Calculated properties

r²SCAN+rVV10 run on orthorhombic Y₂Sc₂ZrP₃ (Pnma) finished: unit cell volume (32 atoms) = 643.8 Å³
HSE06 run on orthorhombic Nb₈Al (Fmmm) finished: unit-cell volume (Z = 4) = 634.5 Å³
rVV10 run on trigonal ordered SnS₁.₂₅Se₀.₇₅ (P3m1) finished: volume of the unit cell (12 atoms) = 298.6 Å³, volume per atom = 24.88 Å³
LDA run on orthorhombic CBrN (Pmmn) (remark: doubtful: it relaxed to a cell whose proportions differ from the given one's by over 8%) finished: unit-cell volume (Z = 2) = 119.3 Å³
PBEsol run on tetragonal MgTi₄N₅ (I4/m) finished: conventional cell volume = 186.6 Å³, number of atoms in the cell = 20
MACE-MPA-0 (machine-learned potential) run on LuBiO3 (I4/mcm) finished: unit cell volume = 313.3 Å³, number of formula units Z = 4
PET-OMat-S (machine-learned potential) run on CuAl5Se8 (F-43m) finished: conventional cell volume (56 atoms) = 1200 Å³
MACE-MPA-0+D3(BJ) (machine-learned potential) run on trigonal Cd₂HgZn₃S₆ (P3m1) finished: unit cell volume = 268.5 Å³, number of formula units Z = 1